DFT results

r²SCAN+rVV10 run on monoclinic RbK₃Au₂Sb₂ in Pm, #6, 121Sb Mössbauer parameters finished: average isomer shift relative to InSb = 1.03 mm/s
DFT (r2SCAN) run on AcAuZn in P63/mmc finished: Ac 6d orbital occupancy per atom = 2.6, mean energy of the filled actinium 6d states measured from the Fermi level = -2.65 eV, Ac 5f orbital occupancy per atom = 0.5, mean energy of the filled actinium 5f states measured from the Fermi level = -2.63 eV, Au 5d orbital occupancy per atom = 9.6, mean energy of the filled gold 5d states measured from the Fermi level = -5.00 eV
DFT (r2SCAN) run on tetragonal SrLaInO₄ in I4mm, #107 finished: min. optical phonon freq. at Γ (imag. as negative) = -84.22 cm^-1, average high-frequency dielectric constant = 4.147, long-wavelength refractive index n_∞ averaged over polarisation directions = 2.036, birefringence Δn (n_e − n_o) = 0.069
r²SCAN+U+rVV10 run on triclinic Cu(C₂SO₄F₃)₂·4H₂O in P-1, #2 finished: V_zz(Cu) = -18.5 ×10²¹ V/m², η_Q(Cu) = 0.05, modulus of the copper nuclear quadrupole coupling e²Qq/h = 98.6 MHz, highest ν_NQR(Cu) = 49.3 MHz, V_zz(S) = 11.1 ×10²¹ V/m², η_Q(S) = 0.08
DFT (r2SCAN) run on orthorhombic ZnIn₂SiN₄ in Fmm2, #42 finished: cell volume per atom = 12.8 Å³ per atom
rMS-RPBEl run on orthorhombic Ca₂Au₃Si in Pmm2, #25 finished: cell volume per atom = 22.4 Å³ per atom
r²SCAN+U run on ZnFe(CO3)2 in P-1 finished: root-mean-square displacement of Zn along one axis at 0 K = 0.043 angstrom, root-mean-square displacement of Fe along one axis at 0 K = 0.042 angstrom, root-mean-square displacement of C along one axis at 0 K = 0.049 angstrom, root-mean-square displacement of O along one axis at 0 K = 0.057 angstrom
hybrid DFT (HSE06) run on ilmenite zinc metastannate, V_Sn center finished: ε(0/+) − E_v = 1.86 eV, E_c − ε(0/+) = 1.50 eV, ε(2-/0) − E_v = 2.11 eV, E_c − ε(2-/0) = 1.24 eV, ε(4-/2-) − E_v = 2.59 eV, E_c − ε(4-/2-) = 0.76 eV
DFT (r2SCAN) run on tetragonal Ti₂Pt₉Ge in P4/mmm, #123 finished: avg. Bader charge (Ti) = 1.71 e, avg. Bader charge (Pt) = -0.46 e, avg. Bader charge (Ge) = 0.73 e
DFT (r2SCAN) run on ZrCu4In in F-43m finished: bulk modulus B = 140 GPa
DFT (r2SCAN) run on orthorhombic YIrGa₂ in Cmcm, #63 finished: density of electronic states at ε_F = 0.60 per eV per atom
DFT (r2SCAN) run on orthorhombic Cu₆Al₅ in Cmmm, #65 finished: R at λ = 450 nm = 69 %, R at λ = 550 nm = 69 %, R at λ = 633 nm = 63 %, R at λ = 650 nm = 61 %
r²SCAN+rVV10 run on In4AlPAs4 in I-4m2, Sn substituting for In (next to 2 As and 2 P), 1 in 12 finished: calculated largest energy gap near the Fermi level = 0.537 eV, calculated energy separation between the highest filled and lowest empty states = 0.000 eV
DFT (r2SCAN) run on monoclinic Ba₈Pt₂AuIn in P2/m, #10 finished: V_zz(In) = -4.91 ×10²¹ V/m², η_Q(In) = 0.88, modulus of the indium nuclear quadrupole coupling e²Qq/h = 91.6 MHz, highest ν_NQR(In) = 14.3 MHz
DFT (r2SCAN) run on MnFeSn in Pnma finished: formation energy per atom = 0.10 eV atom⁻¹
DFT (r2SCAN) run on quartz (silica) in P3₂21, #154, Zr_Si-Cuᵢ complex finished: metastable ε(0/+) − E_v = 5.09 eV
DFT (r2SCAN) run on Nb12IrGa3 in Pmmm finished: avg. Bader charge (Nb) = 0.41 e, avg. Bader charge (Ir) = -2.15 e, avg. Bader charge (Ga) = -0.92 e
hybrid DFT (HSE06) run on hexagonal RbAgSc₂S₄ in P-6m2, #187 finished: calculated direct gap E_g,dir = 3.253 eV
r²SCAN with HSE06 band edges run on tetragonal ordered In₀.₅Al₀.₅P in I-42d, #122, O_P center, in the growth that favours it most finished: energy of defect formation with the Fermi level at the gap centre = 2.56 eV
DFT (PBEsol) run on tetragonal Sr₂Pd₄As₃Pb in P-4m2, #115, -1.5% biaxial strain in the (110) plane finished: mean density of states in a window of roughly ±0.2 eV centred on E_F = 0.542 states/eV per atom, mean biaxial stress (tension positive) = -1.714 GPa
PBEsol+DMFT run on spinel MgTi₂O₄, +2.4% uniaxial strain along [111], other dimensions held finished: largest paramagnetic-state d-shell local moment at long times = 0.726 μB, largest unscreened (instantaneous) d-shell local moment = 1.456 μB, quasiparticle mass renormalization = 1.877
DFT (r2SCAN) run on rhombohedral ordered Ga₀.₅Al₀.₅F₃ in R-3, #148, at 300 K finished: phononic part of the thermal conductivity for heat flow along the crystallographic a axis = 11 W/m·K, κ_L,b = 11 W/m·K, lattice thermal conductivity along the c axis = 15 W/m·K
DFT (r2SCAN) run on monoclinic Rb₂PuF₇ in C2/c, #15 finished: magnetization M = 0.30 μB per atom
DFT (r2SCAN) run on LaRh2P2 in P4/nmm, (100) surface, 12.5 Å film finished: mean nearest-neighbor separation = 2.467 angstrom, geometric slab thickness excluding atomic radii = 11.10 angstrom, min. internuclear distance = 2.274 angstrom
DFT (r2SCAN) run on Ba2YbTaO6 in Fm-3m finished: avg. Bader charge (Ba) = 1.59 e, avg. Bader charge (Yb) = 2.14 e, avg. Bader charge (Ta) = 3.00 e, avg. Bader charge (O) = -1.38 e
DFT (r2SCAN) run on fluorite calcium fluoride finished: formation energy per atom = -4.25 eV atom⁻¹ [observed: formation enthalpy = -290.2 kcal/mol (291 K, precipitated)]
hybrid DFT (HSE06) run on tetragonal Na₆PoO₅ in I4mm, #107 finished: calculated energy band gap = 3.08 eV
DFT (r2SCAN) run on hexagonal Ta₂WN₃ in P-62m, #189 finished: formation energy per atom = -1.00 eV atom⁻¹
DFT (r2SCAN) run on tetragonal W₂Ru₅GeB₂ in P4/mbm, #127 finished: bulk modulus B = 320 GPa
DFT-LDA run on trigonal Al₃P₂As in P3m1, #156 finished: elastic modulus C13 = 45.86 GPa, elastic modulus C33 = 163.8 GPa, elastic modulus C44 = 39.71 GPa, isotropic Poisson ratio (VRH) = 0.275, Vickers hardness H_V from an empirical formula = 6.821 GPa, aggregate compressional wave velocity V_P = 7.089 km/s
DFT (r2SCAN) run on monoclinic TbYO₂Te in P2₁/m, #11 finished: Tb 5d orbital occupancy per atom = 1.4, occupied Tb 5d band center relative to the valence band maximum = -4.02 eV, Y 4d orbital occupancy per atom = 1.4, occupied Y 4d band center relative to the valence band maximum = -3.92 eV, O 2p orbital occupancy per atom = 4.9, occupied O 2p band center relative to the valence band maximum = -4.06 eV
DFT (r2SCAN) run on ZrTi3Ag4 in P4mm finished: ab-plane electron-phonon resistivity at room temperature = 20.15 micro-ohm cm, ρ_ph(300 K) along c = 28.66 micro-ohm cm, electron mean free path at room temperature = 7.034 nm